[r²SCAN] rock-salt HfN [Fm-3m]: r²SCAN fraction of the positive part of CTE(300 K) compensated by modes with γi < 0 = 0.00 %, mean linear thermal expansion coefficient at 300 K within the full quasi-harmonic approximation (r2SCAN) = 7.1 ×10⁻⁶ K⁻¹ [observed: linear thermal expansion coefficient 6.9 10⁻⁶/K (cubic B1, 273 to 1273 K)]
[r²SCAN] zinc-blende indium nitride: r²SCAN fraction of the positive part of CTE(300 K) compensated by modes with γi < 0 = 12 %, mean linear thermal expansion coefficient at 300 K within the full quasi-harmonic approximation (r2SCAN) = 3.9 ×10⁻⁶ K⁻¹ [observed: InN (wurtzite, P63mc): linear thermal expansion coefficient 3.8 10⁻⁶/K (298 K)]